Computed values

[r2SCAN meta-GGA] NiSe in Fm3̄m, cubic: unit cell volume = 121.6 Å³, number of atoms in the cell = 8
[PET-OMAD-S (machine-learned potential)] tetragonal WO3 in P4/ncc: volume of the unit cell = 218.6 Å³, number of atoms in the cell = 16, volume per atom = 13.66 Å³